Simulation summary

Crystal  Space group  Case  Functional  Result
C  No. 227  N at a substitutional site paired with S at a substitutional site  HSE06  total spin moment for q = +2 1 μB; total spin moment for q = +1 0 μB
zinc-blende BN  -  C atom occupying a N lattice site  HSE06  total spin moment for q = +1 0 μB; total spin moment for q = 0 1 μB; total spin moment for q = -1 0 μB